| formula | symmetry | theory | result |
|---|---|---|---|
| MgSr₂SbO₆ | Fm-3m | r²SCAN | highest O NQR frequency 0.778 MHz |
| HgY₂S₄ | Fd-3m | r2SCAN+rVV10 | highest S NQR frequency 7.00 MHz |